First-principles data

formula & space group & method & remark & result \\
\hline
Nb1 Ru2 Ta2 W1 & Cmmm, no. 65 & MACE-MPA-0 (machine-learned potential) & - & unit cell volume 195.7 Å³; number of atoms in the cell 12 \\
Sn5Ge11 & Pm & SevenNet-l3i5 (machine-learned potential) & - & unit cell volume (16 atoms) 438.6 Å³ \\
C1 Mg1 Sc1 Sn1 Ti1 & Pmmm, no. 47 & DFT-LDA & - & unit-cell volume (5 atoms) 79.72 Å³ \\
GaAlTe2 & I4cm & r2SCAN+D4 & - & unit cell volume (16 atoms) 470.2 Å³ \\
Fe3 P1 & I-4, no. 82 & B3LYP & - & unit cell volume (Z = 8) 410.6 Å³ \\
In6TeSe2S12 & I4/m & r²SCAN & - & unit cell volume (42 atoms) 1066 Å³ \\
InAl4As3P2 & Imm2 & GGA-PBEsol & - & unit cell volume 456.7 Å³; number of formula units Z 2; volume per atom 22.83 Å³ \\
Ge1 In1 Te3 & P-31m, no. 162 & rev-vdW-DF2 & - & cell volume (Z = 2) 319.1 Å³ \\
pyrite-type SiO2 & Pa-3, no. 205 & DFT-LDA & - & volume of the conventional unit cell 86.36 Å³; number of atoms in the cell 12 \\
MoI2 & Cmce & PBE0 & it relaxed far from the starting structure & unit cell volume (Z = 24) 2843 Å³ \\
Cl2 Pt2 Th3 & P-3m1, no. 164 & r2SCAN+rVV10 & - & unit-cell volume 194.4 Å³; number of formula units Z 1; volume per atom 27.77 Å³ \\
Cd3 Mg2 Se5 & I-4m2, no. 119 & r²SCAN & - & cell volume 555.5 Å³; number of formula units Z 2 \\
Be2 Ca1 Ru2 & I4/mmm, no. 139 & r²SCAN & - & unit cell volume 151.3 Å³; number of formula units Z 2 \\
SrGaF5 & Immm & PET-MAD-S 1.6 (machine-learned potential) & - & unit cell volume (Z = 2) 221.3 Å³ \\
Fe3 Th1 & R-3m, no. 166 & PET-OMat-S (machine-learned potential) & - & unit cell volume (hexagonal axes, Z = 9) 567.6 Å³; volume per atom 15.77 Å³ \\
As1 K1 Zn1 & P63/mmc, no. 194 & GGA-PBEsol & - & unit cell volume (6 atoms) 155.0 Å³; volume per atom 25.84 Å³ \\